Calculated properties

| crystal | symmetry | method | result |
|---|---|---|---|
| Mg2ZnP2 | P3m1, no. 156 | r2SCAN with spin–orbit coupling | r2SCAN band gap with spin-orbit coupling 1.36 eV |
| CoAgCu3 | R3m | MACE-MPA-0 (machine-learned potential) | bulk modulus B 128 GPa |